{"formula": "KNaPuSe3", "sg": "#11", "xc": "r2SCAN+rVV10", "average QTAIM atomic volume of K [Å³]": 20.8, "average QTAIM atomic volume of Na [Å³]": 10.1, "average QTAIM atomic volume of Pu [Å³]": 20.6, "average QTAIM atomic volume of Se [Å³]": 39.0}
{"formula": "ScPO4", "sg": "#186", "xc": "DFT-r2SCAN", "average QTAIM atomic volume of Sc [Å³]": 10.3, "average QTAIM atomic volume of P [Å³]": 2.7, "average QTAIM atomic volume of O [Å³]": 19.7}
{"formula": "Cu4Zn3", "sg": "R-3", "xc": "DFT-r2SCAN", "average QTAIM atomic volume of Cu [Å³]": 12.4, "average QTAIM atomic volume of Zn [Å³]": 12.1}
{"formula": "CaAl4O7", "sg": "#31", "xc": "DFT-r2SCAN", "average QTAIM atomic volume of Ca [Å³]": 16.0, "average QTAIM atomic volume of Al [Å³]": 3.5, "average QTAIM atomic volume of O [Å³]": 18.4}
{"formula": "SrTaO2N", "sg": "#9", "xc": "DFT-r2SCAN", "average QTAIM atomic volume of Sr [Å³]": 15.9, "average QTAIM atomic volume of Ta [Å³]": 9.3, "average QTAIM atomic volume of O [Å³]": 13.0, "average QTAIM atomic volume of N [Å³]": 14.4}
{"formula": "NaTlHgCl4", "sg": "P21/m", "xc": "r2SCAN+rVV10", "average QTAIM atomic volume of Na [Å³]": 9.9, "average QTAIM atomic volume of Tl [Å³]": 31.2, "average QTAIM atomic volume of Hg [Å³]": 22.8, "average QTAIM atomic volume of Cl [Å³]": 32.5}
{"formula": "GaCrF5", "sg": "#15", "xc": "r2SCAN+U", "average QTAIM atomic volume of Ga [Å³]": 6.3, "average QTAIM atomic volume of Cr [Å³]": 10.9, "average QTAIM atomic volume of F [Å³]": 14.5}
{"formula": "Y2ZnGa9", "sg": "P4/mmm", "xc": "DFT-r2SCAN", "average QTAIM atomic volume of Y [Å³]": 15.6, "average QTAIM atomic volume of Zn [Å³]": 14.7, "average QTAIM atomic volume of Ga [Å³]": 19.6}
{"formula": "Fr2Tl3Cl5", "sg": "#12", "xc": "r2SCAN+rVV10", "average QTAIM atomic volume of Fr [Å³]": 43.4, "average QTAIM atomic volume of Tl [Å³]": 33.8, "average QTAIM atomic volume of Cl [Å³]": 34.9}
{"formula": "Ca2CoSi2O7", "sg": "P-421m", "xc": "r2SCAN+U", "average QTAIM atomic volume of Ca [Å³]": 12.5, "average QTAIM atomic volume of Co [Å³]": 10.7, "average QTAIM atomic volume of Si [Å³]": 2.9, "average QTAIM atomic volume of O [Å³]": 16.0}
{"formula": "Tm3Ir4Ge13", "sg": "Pm-3n", "xc": "DFT-r2SCAN", "average QTAIM atomic volume of Tm [Å³]": 14.8, "average QTAIM atomic volume of Ir [Å³]": 20.6, "average QTAIM atomic volume of Ge [Å³]": 17.7}
{"formula": "Ag3Zn", "sg": "#59", "xc": "DFT-r2SCAN", "average QTAIM atomic volume of Ag [Å³]": 17.4, "average QTAIM atomic volume of Zn [Å³]": 13.7}
{"formula": "ZrSnPo", "sg": "P4/nmm", "xc": "r2SCAN+rVV10", "average QTAIM atomic volume of Zr [Å³]": 16.5, "average QTAIM atomic volume of Sn [Å³]": 25.8, "average QTAIM atomic volume of Po [Å³]": 34.2}
{"formula": "La2ScZn3", "sg": "#194", "xc": "DFT-r2SCAN", "average QTAIM atomic volume of La [Å³]": 25.4, "average QTAIM atomic volume of Sc [Å³]": 14.7, "average QTAIM atomic volume of Zn [Å³]": 24.1}
{"formula": "Cu3Ag", "sg": "#15", "xc": "DFT-r2SCAN", "average QTAIM atomic volume of Cu [Å³]": 12.1, "average QTAIM atomic volume of Ag [Å³]": 15.5}
{"formula": "Zr3Fe2", "sg": "P4/mmm", "xc": "DFT-r2SCAN", "average QTAIM atomic volume of Zr [Å³]": 17.1, "average QTAIM atomic volume of Fe [Å³]": 18.4}
{"formula": "YbRuRhGe2", "sg": "#119", "xc": "DFT-r2SCAN", "average QTAIM atomic volume of Yb [Å³]": 16.0, "average QTAIM atomic volume of Ru [Å³]": 19.0, "average QTAIM atomic volume of Rh [Å³]": 19.0, "average QTAIM atomic volume of Ge [Å³]": 17.0}
{"formula": "VAsO2", "sg": "#12", "xc": "r2SCAN+U", "average QTAIM atomic volume of V [Å³]": 7.9, "average QTAIM atomic volume of As [Å³]": 18.0, "average QTAIM atomic volume of O [Å³]": 11.7}
{"formula": "Co3Al", "sg": "#225", "xc": "DFT-r2SCAN", "average QTAIM atomic volume of Co [Å³]": 13.3, "average QTAIM atomic volume of Al [Å³]": 5.3}
{"formula": "MnNiRhIn", "sg": "#216", "xc": "DFT-r2SCAN", "average QTAIM atomic volume of Mn [Å³]": 11.4, "average QTAIM atomic volume of Ni [Å³]": 13.6, "average QTAIM atomic volume of Rh [Å³]": 18.3, "average QTAIM atomic volume of In [Å³]": 15.1}
{"formula": "C6H18SSi2", "sg": "#15", "xc": "r2SCAN+rVV10", "average QTAIM atomic volume of Si [Å³]": 4.8, "average QTAIM atomic volume of C [Å³]": 14.5, "average QTAIM atomic volume of H [Å³]": 7.3, "average QTAIM atomic volume of S [Å³]": 33.8}
{"formula": "TlMoH2Br8", "sg": "P-1", "xc": "r2SCAN+U+rVV10", "average QTAIM atomic volume of Tl [Å³]": 25.7, "average QTAIM atomic volume of Mo [Å³]": 13.8, "average QTAIM atomic volume of H [Å³]": 5.0, "average QTAIM atomic volume of Br [Å³]": 35.9}
{"formula": "CaYbAt4", "sg": "P2/m", "xc": "r2SCAN+rVV10", "average QTAIM atomic volume of Ca [Å³]": 15.0, "average QTAIM atomic volume of Yb [Å³]": 18.7, "average QTAIM atomic volume of At [Å³]": 55.2}
{"formula": "RbLuNiO3", "sg": "Cmcm", "xc": "r2SCAN+U", "average QTAIM atomic volume of Rb [Å³]": 25.9, "average QTAIM atomic volume of Lu [Å³]": 11.9, "average QTAIM atomic volume of Ni [Å³]": 11.2, "average QTAIM atomic volume of O [Å³]": 16.5}